According to r²SCAN+rVV10, Ba₂Mn₃As₃F in R-3m has a conventional cell volume (hexagonal axes, Z = 6) of 1288 Å³.

According to r²SCAN, Cs₅MnO₄ in P-1 has a volume of the conventional unit cell of 532.4 Å³, a number of formula units Z of 2 and a volume per atom of 26.62 Å³.

According to AM05, SrCaAlNbO₆ in F-43m has a conventional cell volume of 460.5 Å³, a number of formula units Z of 4 and a volume per atom of 11.51 Å³.

According to GGA-PBE, ordered Hf₀.₈Zr₀.₂N in I4/mmm has a unit cell volume of 234.4 Å³ and a number of atoms in the cell of 20.

At the GGA-PBEsol level, TaNbMoAl in P4mm shows a conventional cell volume (4 atoms) of 65.88 Å³ and a volume per atom of 16.47 Å³.

According to HSE06, SrAuGe in P-6m2 has a volume of the conventional unit cell of 74.33 Å³, a number of formula units Z of 1 and a volume per atom of 24.78 Å³.

According to GGA-PBEsol, fcc platinum has a conventional cell volume of 59.77 Å³ and a number of atoms in the cell of 4.

According to r²SCAN+rVV10, ordered Rb₀.₅K₀.₅TlI₂ in P2/m has a volume of the unit cell (8 atoms) of 352.7 Å³ and a volume per atom of 44.09 Å³.

According to GGA-PBEsol, KAgC₂N₂ in R-3m has a volume of the unit cell (hexagonal axes) of 422.0 Å³ and a number of formula units Z of 3.

At the r²SCAN level, MgSc₃Zr₂N₆ in C2/m shows a conventional cell volume of 275.5 Å³ and a number of formula units Z of 2.

At the SevenNet-0 (machine-learned potential) level, Sr2CaMoO6 in Fm-3m shows a unit cell volume (Z = 4) of 582.2 Å³.

According to rVV10, TaNb₆VSe₄ in I4mm has a cell volume V (24 atoms) of 466.9 Å³.

According to GGA-PBEsol, TaSn in P6₃/mmc has a unit-cell volume (Z = 4) of 207.2 Å³ and a volume per atom of 25.91 Å³.

According to LDA, tin hypothiodiphosphate in Pc has a unit cell volume of 422.0 Å³ and a number of atoms in the cell of 20.

At the r²SCAN level, Cu₂ZrO₄ in Imma shows a unit cell volume (28 atoms) of 324.0 Å³.

According to r²SCAN, KSb in P2₁/c has a unit cell volume (Z = 8) of 618.4 Å³.

According to SOGGA11, Ra₂SrS₃ in Immm has a unit cell volume (12 atoms) of 412.7 Å³.

According to r²SCAN, Sc₁₁Sb₃O₂₄ in P1 has a volume of the conventional unit cell of 433.2 Å³ and a number of atoms in the cell of 38.

According to r²SCAN, alpha-thallium metal has a volume of the unit cell of 60.33 Å³, a number of atoms in the cell of 2 and a volume per atom of 30.16 Å³.

According to HSE06, Cu₂ZnInGaSe₅ in C222₁ has a cell volume (Z = 4) of 937.2 Å³.

At the GGA-PBEsol level, rubidium aluminum molybdate in C2/m shows a volume of the conventional unit cell of 424.3 Å³, a number of atoms in the cell of 24 and a volume per atom of 17.68 Å³.

At the PET-OMAD-S (machine-learned potential) level, Sc₆InB₂Sb in P4/mmm shows a cell volume V of 195.3 Å³ and a number of formula units Z of 1.

According to GGA-PBE, h-BN-type magnesia has a cell volume V (Z = 2) of 45.32 Å³ and a volume per atom of 11.33 Å³.

According to r²SCAN+D3(BJ)-ATM, HfRhAs in P-62m has a volume of the unit cell (Z = 3) of 145.4 Å³.

According to Stillinger-Weber (force field), ordered Cd₀.₈₇₅Hg₀.₁₂₅Se₀.₁₂₅Te₀.₈₇₅ in R3m has a conventional cell volume (hexagonal axes) of 1590 Å³ and a number of atoms in the cell of 48.

At the PBE+U level, Mg₁₆GdAl₁₂ in R3m shows a unit cell volume (hexagonal axes) of 1765 Å³ and a number of formula units Z of 3.

According to r²SCAN, zinc-blende GaN in F-43m has a conventional cell volume (Z = 4) of 91.50 Å³.

At the r²SCAN+rVV10 level, 3R-Nb₂CS₂ shows a cell volume (hexagonal axes) of 238.4 Å³ and a number of atoms in the cell of 15.

According to GGA-PBE, TiVMo₂ in F-43m has a unit-cell volume (16 atoms) of 244.0 Å³.

According to MACE-MPA-0 (machine-learned potential), HfMn₂Hg₃ in P4/mmm has a cell volume (Z = 1) of 114.8 Å³ and a volume per atom of 19.14 Å³.

At the r²SCAN+rVV10 level, RaAsS₃ in C2/m shows a unit cell volume (Z = 4) of 559.0 Å³.

According to rVV10, GeBi₄Te₇ in P-3m1 has a conventional cell volume of 417.2 Å³, a number of formula units Z of 1 and a volume per atom of 34.77 Å³.